Simulation summary

Compound  Symmetry  Functional  Unit cell volume [Å³]  Number of atoms in the cell
Pd5GaBi  P4/mmm  r2SCAN  120.0  7